First-principles data

With DFT-r2SCAN, we obtain for Ga3P2Sb (P3m1) a unit cell volume of 137.6 Å³ and a number of formula units Z of 1.

Calculations on 1T-platinum(IV) sulfide with DFT (LDA) (remark: doubtful: it relaxed to a cell whose proportions differ from the given one's by over 8%) yield a unit cell volume of 49.49 Å³ and a number of atoms in the cell of 3.

Calculations on BaCaCl4 (No. 14) with r²SCAN+rVV10 yield a unit cell volume (24 atoms) of 619.9 Å³.

With DFT-HSE06, we obtain for B2LaORh2 (No. 139) a unit cell volume of 149.7 Å³, a number of formula units Z of 2 and a volume per atom of 12.47 Å³.

Calculations on As2BaGa2 (No. 14) with DFT-HSE06 yield a unit cell volume of 520.8 Å³ and a number of atoms in the cell of 20.

Calculations on CoNiCd2 (P4/mmm) with optB88-vdW yield a unit cell volume (4 atoms) of 60.17 Å³.

With DFT-r2SCAN, we obtain for BiCrTi (No. 189) (remark: doubtful) a unit cell volume (Z = 3) of 183.1 Å³ and a volume per atom of 20.35 Å³.

With DFT-PBE, we obtain for E-phase NiSiTi a unit cell volume of 158.6 Å³ and a number of formula units Z of 4.

With optB88-vdW, we obtain for PtSSe (I212121) a unit cell volume (12 atoms) of 251.6 Å³.

With r²SCAN+rVV10, we obtain for hexagonal Li2O2 (P63/mmc) a unit cell volume (8 atoms) of 62.96 Å³.

With r²SCAN+SOC, we obtain for LuTiGe (P4/nmm) a unit cell volume (6 atoms) of 118.6 Å³ and a volume per atom of 19.77 Å³.

Calculations on CuHfInS3 (No. 11) with DFT-r2SCAN yield a unit cell volume of 263.8 Å³, a number of atoms in the cell of 12 and a volume per atom of 21.98 Å³.